Calculated properties

Ag2CdSiSe4 (I-42m)
functional: HSE06+D3
cell volume V: 394.6 Å³
number of formula units Z: 2

In5P3Sb2 (C2)
functional: PET-OMAD-S (machine-learned potential)
unit-cell volume: 573.1 Å³
number of formula units Z: 2